Simulation summary

zinc-blende GaP (F-43m, cubic), In$_{Ga}$ by HSE06 (remark: shallow levels aren't counted) → only stable charge state 0 e